Calculated properties

1. AgAuBr2 (C2/m): r²SCAN+rVV10 conventional cell volume (Z = 2) 216.1 Å³
2. NaIBr2 (C2/m, no. 12): DFT (PBEsol) volume of the unit cell (8 atoms) 296.9 Å³
3. SiGe (P-3m1, no. 164): Tersoff (force field) cell volume V (4 atoms) 85.08 Å³
4. Na3VO4 (I-42m, no. 121): MACE-MPA-0+D3(BJ) (machine-learned potential) cell volume 237.5 Å³, number of atoms in the cell 16
5. ZrPtSi (Pnma): DFT (PBEsol) cell volume 192.7 Å³, number of formula units Z 4
6. U5BP2S2 (R-3m): r2SCAN meta-GGA volume of the unit cell (hexagonal axes) 649.8 Å³, number of formula units Z 3
7. Sc16O21 (P-1, no. 2): r2SCAN meta-GGA conventional cell volume 953.1 Å³, number of atoms in the cell 74
8. Y2TaNbN4O2 (Pm, no. 6): HSE06 hybrid DFT unit-cell volume 129.3 Å³, number of formula units Z 1
9. TaZnRhAl (F-43m, no. 216): r2SCAN meta-GGA conventional cell volume (16 atoms) 239.2 Å³
10. MgNiGa (I4mm, no. 107): MS0 volume of the unit cell (Z = 2) 85.98 Å³
11. Au4Be3 (R3): r2SCAN meta-GGA cell volume (hexagonal axes) 300.9 Å³, number of atoms in the cell 21, volume per atom 14.33 Å³
12. WRu2 (Fd-3m, no. 227): PET-OMAD-S (machine-learned potential) cell volume 348.2 Å³, number of atoms in the cell 24
13. HgZrO2Se (P4/mmm, no. 123): MACE-MPA-0 (machine-learned potential) unit cell volume 96.66 Å³, number of atoms in the cell 5
14. Al3GaS6 (P1, no. 1): DFT (PBEsol) unit cell volume 213.0 Å³, number of formula units Z 1
15. InAsS3Se (P1, no. 1): DFT (PBEsol) unit-cell volume 154.1 Å³, number of atoms in the cell 6
16. BaSrSiS4 (P21/m, no. 11): HSE06 hybrid DFT unit cell volume 365.4 Å³, number of atoms in the cell 14
17. half-Heusler TaFeSb (F-43m, no. 216): r²SCAN+rVV10 volume of the conventional unit cell (12 atoms) 206.0 Å³
18. SrPdO3 (P63mc): PET-MAD-S 1.6 (machine-learned potential) unit cell volume 137.9 Å³, number of atoms in the cell 10
19. Zn2Cd3Te5 (I-4m2, no. 119): vdW-DF2 unit cell volume 748.0 Å³, number of formula units Z 2
20. Pt3Ni3Ge2Si (Pm, no. 6): PET-OMat-S (machine-learned potential) cell volume V 124.2 Å³, number of formula units Z 1, volume per atom 13.80 Å³
21. MnCo4 (I4/m, no. 87): PET-OMat-S (machine-learned potential) volume of the unit cell 110.0 Å³, number of formula units Z 2
22. RhGe3AsP2 (Cm, no. 8): r2SCAN meta-GGA volume of the conventional unit cell 258.4 Å³, number of formula units Z 2
23. MgBe2Te3 (Cmc21, no. 36): r²SCAN+rVV10 volume of the conventional unit cell 616.1 Å³, number of atoms in the cell 24
24. NaTlRuF6 (F-43m, no. 216): SevenNet-l3i5 (machine-learned potential) volume of the unit cell (36 atoms) 593.6 Å³, volume per atom 16.49 Å³
25. Sn2SSe3 (Pmm2, no. 25): rVV10 volume of the conventional unit cell 338.2 Å³, number of atoms in the cell 12
26. NbGeSi2O8 (Pm): MACE-MPA-0 (machine-learned potential) cell volume (12 atoms) 114.7 Å³, volume per atom 9.562 Å³
27. NbAu5 (Cmmm, no. 65): MACE-MPA-0 (machine-learned potential) (remark: doubtful: it relaxed to a cell whose proportions differ from the given one's by over 8%) cell volume 217.2 Å³, number of atoms in the cell 12
28. θ-CuGa2 (P4/mmm): DFT (PBEsol) volume of the conventional unit cell 45.26 Å³, number of formula units Z 1, volume per atom 15.09 Å³
29. Ti4C3 (R-3m, no. 166): PET-OMAD-S (machine-learned potential) conventional cell volume (hexagonal axes) 262.3 Å³, number of atoms in the cell 21, volume per atom 12.49 Å³
30. Cs2Au2Cl5 (I-42m, no. 121): rev-vdW-DF2 volume of the conventional unit cell 542.0 Å³, number of atoms in the cell 18
31. Lu2VRe2Si4 (P21/c, no. 14): DFT (PBE) cell volume V (18 atoms) 284.0 Å³
32. SrLa2Nb2O9 (I4/mmm, no. 139): HSE06 hybrid DFT cell volume (Z = 2) 389.4 Å³